First-principles data

formula, space group, functional, result
tetragonal ZnGa2S4 (zinc gallium sulfide), I-42m, PBEsol, volume of the unit cell (14 atoms) 286.6 Å³; volume per atom 20.47 Å³
Rh, Fm-3m, MS2, volume of the conventional unit cell 54.69 Å³; number of atoms in the cell 4; volume per atom 13.67 Å³